[DFT (r2SCAN)] Nb3CoRu2Si3 in Amm2: cell volume V = 255.9 Å³, number of formula units Z = 2
[hybrid DFT (HSE06)] Sc2Cu2Al2InSn in Cmmm, no. 65: volume of the conventional unit cell = 289.0 Å³, number of formula units Z = 2, volume per atom = 18.06 Å³
[PET-OMAD-S (machine-learned potential)] RuGeO4 in Cmmm, no. 65: unit cell volume (12 atoms) = 120.2 Å³
[rigid-ion Morse (force field)] CuFeZr2O6 in R3, no. 146: cell volume V (hexagonal axes) = 340.8 Å³, number of formula units Z = 3
[DFT (r2SCAN)] Sr3Ta3Ni4 in R-3m, no. 166: conventional cell volume (hexagonal axes, 30 atoms) = 804.3 Å³, volume per atom = 26.81 Å³
[PET-OMat-S (machine-learned potential)] La3Tl3S3Te2Se in Cm, no. 8: conventional cell volume = 798.9 Å³, number of formula units Z = 2
[SOGGA] CoCuAl in F-43m, no. 216: cell volume V = 162.2 Å³, number of formula units Z = 4
[PET-OMat-S (machine-learned potential)] Gd4P3Sb in Cmmm: unit cell volume = 405.1 Å³, number of formula units Z = 2
[MACE-MPA-0 (machine-learned potential)] TaV2Mo2Si10 in I4/mmm: conventional cell volume (30 atoms) = 403.3 Å³
[PET-OMAD-S (machine-learned potential)] KAgCdS2 in P2/c: conventional cell volume (10 atoms) = 256.1 Å³
[hybrid DFT (HSE06)] BaMg2Se3 in Immm, no. 71: unit cell volume (Z = 2) = 316.8 Å³, volume per atom = 26.40 Å³
[SG4] Rb2AuBr in R-3m, no. 166: unit cell volume (hexagonal axes, 12 atoms) = 503.0 Å³